Computed values

Within r2SCAN+U+rVV10, CsNiMnCl6 in C2 is found to have a m_e* along b of 3.8 m₀ and an electron mass 9° off the [101] direction of 11 m₀.
Within r2SCAN, monoclinic AgAlMo2O8 in C2/c is found to have a bulk modulus B of 48 GPa.